First-principles data

- CsSnCl3 (space group I4/mcm): MACE-MPA-0 (machine-learned potential) unit cell volume 706.3 Å³, number of formula units Z 4, volume per atom 35.31 Å³
- Nb2Si2BiSb (space group P4mm): r2SCAN unit cell volume (Z = 1) 113.5 Å³
- Cd5SSe4 (space group Immm): PET-MAD-S 1.6 (machine-learned potential) unit cell volume 447.3 Å³, number of formula units Z 2
- CdHgZnTe3 (space group P3m1): Stillinger-Weber (force field) unit cell volume (Z = 1) 191.1 Å³
- KBiSe2 (space group R-3m): rev-vdW-DF2 unit cell volume (hexagonal axes) 362.9 Å³, number of atoms in the cell 12
- K2HgCl4 (space group C2/m): PBEsol unit cell volume 399.3 Å³, number of atoms in the cell 14, volume per atom 28.52 Å³
- cubic ZrOS: PBEsol unit cell volume 183.2 Å³, number of formula units Z 4
- TiCu (space group P-6m2): PBEsol unit cell volume 27.64 Å³, number of formula units Z 1
- MnHgSe2 (space group R-3m): HSE06 unit cell volume (hexagonal axes) 307.2 Å³, number of atoms in the cell 12
- CsCuI3 (space group P63/mmc): PBE unit cell volume (Z = 2) 389.5 Å³
- wurtzite BP (space group P63mc): r2SCAN+D3(BJ) unit cell volume 46.12 Å³, number of atoms in the cell 4
- luzonite-type In0.25Ga0.75P (space group P-43m): PET-OMAD-S (machine-learned potential) unit cell volume 171.0 Å³, number of atoms in the cell 8